Calculations on α-CsSb (space group P212121) with LDA yield a cell volume (16 atoms) of 702.4 Å³. With HSE06, we obtain for Ag1 Al1 Cu1 Ir1 (space group F-43m) a conventional cell volume of 224.8 Å³ and a number of atoms in the cell of 16. Calculations on As1 S3 Sb1 (space group C2/m) with LDA yield a conventional cell volume of 425.6 Å³ and a number of atoms in the cell of 20. Calculations on Li3Ba4SiP2 (space group Pm) with r2SCAN yield a volume of the conventional unit cell (Z = 2) of 642.6 Å³. Calculations on Ir1 Sn1 Te1 (space group P2_13) with r2SCAN+rVV10 yield a volume of the conventional unit cell of 268.4 Å³, a number of atoms in the cell of 12 and a volume per atom of 22.37 Å³. Calculations on Bi2 Ca1 O6 Si1 (space group P2_1/c) with r2SCAN yield a conventional cell volume of 596.0 Å³, a number of atoms in the cell of 40 and a volume per atom of 14.90 Å³. Calculations on Ag5 Sc1 (space group C2/m) with PET-MAD-S 1.6 (machine-learned potential) yield a cell volume of 214.9 Å³, a number of formula units Z of 2 and a volume per atom of 17.91 Å³. Calculations on NaCdI3 (space group R-3) with HSE06 yield a cell volume (hexagonal axes, Z = 6) of 1116 Å³ and a volume per atom of 37.20 Å³.